Simulation summary

At the r2SCAN level, FrGd2F7 (Cmmm, No. 65) shows a sizes of spin moments (with spin-orbit coupling, Gd) of 6.82 μB.
At the r2SCAN level, La3FeSiS7 (P6_3, No. 173) shows a mean Bader charge (La) of 1.92 e, a mean Bader charge (Fe) of 0.78 e, a mean Bader charge (Si) of 2.71 e and a mean Bader charge (S) of -1.32 e.
According to r2SCAN+rVV10, ordered Sn0.5Ge0.5S2 (C2/m, No. 12) has a bulk modulus of 38 GPa.
According to r2SCAN, SrRh2O4 (010) (Pmmn, No. 59) (terminated by half a plane of Sr, with 2 O beneath, from the bulk band edges) has a surface electron affinity of 0.7 eV.
At the r2SCAN with HSE06 band edges level, a S_O center in ErPO4 (I4_1/amd, No. 141) (in the growth that favours it most) (remark: further charges may be stable) shows a formation energy with Fermi level at valence band top (charge +1) of 0.49 eV, a formation energy with Fermi level at valence band top (charge 0) of 2.06 eV and a formation energy with Fermi level at valence band top (charge -1) of 9.17 eV.
According to r2SCAN shifted to the HSE06 gap, Y2MgPtO6 (R3) has an onset of direct absorption at 1 per μm of 4.26 eV, a calculated onset above band gap of 0.20 eV, an onset of direct absorption at 10 per μm of 4.55 eV, a direct absorption at 589 nm of 0.00 per μm and an efficiency of an ideal solar cell 0.5 μm thick by direct absorption of 0.0 %.
At the r2SCAN level, Y3In2Al (Cmmm, No. 65) shows a quadrupole coupling size (Al) of 1.12 MHz and a highest NQR line (Al) of 0.331 MHz.
At the r2SCAN level, NaNbO3 (R3c) shows an energy above hull of 0.0 meV/atom, a cohesive energy of 5.95 eV/atom and a density of 4.55 g/cm³. In experiments on NaNbO3 (orthorhombic, Pbcm), the density is 4.55 g/cm³.
According to r2SCAN+rVV10, KNdTe2 (R-3m) has a bulk modulus of 30 GPa.
At the HSE06 level, an Al_Sn center in Cu2HgSnSe3S (Cm, No. 8) shows a transition level above valence band (0/-1) of 0.07 eV and a transition level below conduction band (0/-1) of 0.34 eV.
According to r2SCAN, Yb6Cu23 (Fm-3m, No. 225) has a shear modulus of 38.7 GPa, a Young's modulus of 102 GPa, a Poisson ratio of 0.32, a density of 9.59 g/cm³, a hydrostatic bulk modulus of 96.1 GPa and a universal anisotropy index of 1.1.
According to r2SCAN+rVV10, rhombohedral CuInO2(01-12)/orthorhombic AlGaN2(010) [wurtzite (10-10)] has a work of separation of 1.38 J/m², a shortest distance across of 1.90 Å and an interface dipole of -0.18 eV.